Calculated properties

- marinite Li2Co(SO4)2: r²SCAN+U rms displacement along one axis at 298 K (Li) 0.120 Å, rms displacement along one axis at 298 K (Co) 0.087 Å, rms displacement along one axis at 298 K (S) 0.081 Å, rms displacement along one axis at 298 K (O) 0.106 Å
- iron(II) orthosilicate (space group R-3): r²SCAN+U rms displacement along one axis at 298 K (Fe) 0.072 Å, rms displacement along one axis at 298 K (Si) 0.061 Å, rms displacement along one axis at 298 K (O) 0.076 Å
- Sc5Te3 (space group P63/mcm): DFT-r2SCAN rms displacement along one axis at 298 K (Sc) 0.095 Å, rms displacement along one axis at 298 K (Te) 0.085 Å
- stannite-type Cu2FeGeSe4: DFT-r2SCAN rms displacement along one axis at 298 K (Cu) 0.128 Å, rms displacement along one axis at 298 K (Fe) 0.108 Å, rms displacement along one axis at 298 K (Ge) 0.096 Å, rms displacement along one axis at 298 K (Se) 0.101 Å
- Na2AgAs (space group Cmcm): DFT-r2SCAN rms displacement along one axis at 298 K (Na) 0.160 Å, rms displacement along one axis at 298 K (Ag) 0.128 Å, rms displacement along one axis at 298 K (As) 0.116 Å
- Na2B2S5 (space group Pnma): DFT-r2SCAN rms displacement along one axis at 298 K (Na) 0.213 Å, rms displacement along one axis at 298 K (B) 0.152 Å, rms displacement along one axis at 298 K (S) 0.167 Å
- γ2-Mn5Al8 (space group R3m): DFT-r2SCAN rms displacement along one axis at 298 K (Mn) 0.076 Å, rms displacement along one axis at 298 K (Al) 0.088 Å
- Bi2W3O10(TeO3)2 (space group C2/c): DFT-r2SCAN rms displacement along one axis at 298 K (Bi) 0.092 Å, rms displacement along one axis at 298 K (W) 0.072 Å, rms displacement along one axis at 298 K (Te) 0.088 Å, rms displacement along one axis at 298 K (O) 0.103 Å
- Cu2ZnSiSe4 (space group I-42m): DFT-r2SCAN rms displacement along one axis at 298 K (Cu) 0.126 Å, rms displacement along one axis at 298 K (Zn) 0.114 Å, rms displacement along one axis at 298 K (Si) 0.088 Å, rms displacement along one axis at 298 K (Se) 0.095 Å